Computed values

Compound & Symmetry & Method & Remark & Intrinsic carrier concentration n$_i$ at T = 300 K [cm⁻³] & Intrinsic carrier concentration n$_i$ at T = 600 K [cm⁻³] & Intrinsic carrier concentration n$_i$ at T = 900 K [cm⁻³] \\
\hline
CaMgSi & Pnma, no. 62 & HSE06+SOC & - & 4.9e+16 & 2.7e+18 & 1.5e+19 \\
Sr$_2$GaGeP & P2$_1$/m, no. 11 & r2SCAN+SOC & The undoped crystal's own electrons and holes change the coefficient by 10 μV/K or more up to 10¹⁸ per cm³ at 300 K, up to 10¹⁹ at 600 K and up to 10²⁰ at 900 K, and the second set's often at heavier doping and lower temperature too. Those values hang on the gap, and on giving electrons and holes the same relaxation time. r2SCAN usually makes a gap too narrow. HSE06 gives these bands a gap of 0.39 eV & 1.2e+18 & 1.3e+19 & 4.1e+19 \\